According to r²SCAN, Sr$_{2}$TeF$_{2}$ (space group I4/mmm, No. 139) has a net moment of 0.0 μB per atom.
At the r²SCANh level, Zn16Sn16As8P23N (space group P2) shows a net moment of 0.0 μB per atom.